Simulation summary

1. ClLi4N (R-3m): r2SCAN meta-GGA specific heat at constant volume at 298 K 1.51 kJ/(kg K)
2. Al2BeN4Si (I-42m): r2SCAN meta-GGA specific heat at constant volume at 298 K 0.755 kJ/(kg K)
3. Cs2HfS3 (Cmcm): r²SCAN+rVV10 specific heat at constant volume at 298 K 0.260 kJ/(kg K)
4. α-potassium alanate: r2SCAN meta-GGA specific heat at constant volume at 298 K 1.20 kJ/(kg K)
5. Ba2CuO2F (R-3m): r2SCAN meta-GGA specific heat at constant volume at 298 K 0.342 kJ/(kg K)
6. AuI3Rb (C2/m): r²SCAN+rVV10 specific heat at constant volume at 298 K 0.185 kJ/(kg K)
7. C4H6CaN6O8P2 (P2_1/c): r²SCAN+rVV10 specific heat at constant volume at 298 K 0.865 kJ/(kg K)
8. BaAg2SiTe2Se2 (C2): r²SCAN+rVV10 specific heat at constant volume at 298 K 0.239 kJ/(kg K)
9. CoCuO4Pd (Imma): r²SCAN+U specific heat at constant volume at 298 K 0.438 kJ/(kg K)
10. ordered Mg0.25Zn0.75S (P-43m): r2SCAN meta-GGA specific heat at constant volume at 298 K 0.512 kJ/(kg K)
11. Ag2TiTeO6 (R3): r2SCAN meta-GGA specific heat at constant volume at 298 K 0.399 kJ/(kg K)
12. AsFMnSr (P4/nmm): r2SCAN meta-GGA specific heat at constant volume at 298 K 0.394 kJ/(kg K)
13. Sr3Al2O6 (tristrontium aluminate) (I4/mmm): r2SCAN meta-GGA specific heat at constant volume at 298 K 0.518 kJ/(kg K)